Simulation summary

Formula, Symmetry, Method, Result
antifluorite Rb₂O, -, vdW-DF3-opt2, unit cell volume 303.5 Å³; number of formula units Z 4; volume per atom 25.29 Å³
CoSi2, C2/m, HSE06, unit cell volume (Z = 4) 146.3 Å³
Ir₂CsGeSi, "I4mm, no. 107", r²SCAN, unit cell volume (Z = 2) 246.4 Å³; volume per atom 24.64 Å³
double perovskite WZnBa₂O₆, -, r²SCAN, unit cell volume 536.8 Å³; number of formula units Z 4